Computed values

According to r2SCAN, Nb12Sn3Sb (Pmmm) has a density of 8.89 g/cm3, an energy above the convex hull of competing phases of 1 meV per atom, a cohesive energy of 5.85 eV/atom and a DOS at EF of 1.43 per eV per atom.

According to r2SCAN+SOC, Nb2VCo3 (P6_3/mmc) has an orbital moment of V for a-axis magnetisation of -0.007 μ_B, an orbital moment of Co for a-axis magnetisation of 0.053 μ_B, an orbital moment μL of Nb with magnetisation parallel to [120] of 0.000 μ_B, an orbital moment μL of V with magnetisation parallel to [120] of -0.008 μ_B and an orbital moment μL of Co with magnetisation parallel to [120] of 0.049 μ_B.

According to r2SCAN shifted to the HSE06 gap, Sr3Al2TiO8 (P-3m1) has a refractive index n (λ → ∞) of 1.89, an electronic dielectric constant of 3.57, an optical constant n at 589 nm of 1.93, a long-wavelength Δn of 0.038, a Δn at 589 nm of 0.039 and a νd of 29.

At the r2SCAN level, Sr3AuZn3 (C2/m) shows an average QTAIM atomic volume of Sr of 22.8 Å3, an average QTAIM atomic volume of Au of 34.8 Å3 and an average QTAIM atomic volume of Zn of 32.2 Å3.

According to r2SCAN, TmNiBi (F-43m) (at a temperature of 600 K) has an upper cut-off frequency enclosing 50% of the integrated spectral thermal conductivity κ(ω) for 100 nm grains of 73 cm⁻¹ and an upper cut-off frequency enclosing 90% of the integrated spectral thermal conductivity κ(ω) for 100 nm grains of 120 cm⁻¹.

According to r2SCAN shifted to the HSE06 gap, Na4In3GaS8 (R-3m) has a refractive index n (λ → ∞) of 2.36, an electronic dielectric constant of 5.56, an optical constant n at 589 nm of 2.48, a long-wavelength Δn of 0.111, a Δn at 589 nm of 0.136 and a direct absorption edge (α = 1 μm⁻¹) of 3.15 eV.

According to r2SCAN, Rh2O2F3 (C2/c) has a nearest-neighbour Rh–O distance of 1.94 angstrom and a nearest-neighbour Rh–F distance of 2.00 angstrom.

At the AM05 level, MnWP2 (P6_3/mmc) shows a formation energy from the elements of -0.57 eV/atom.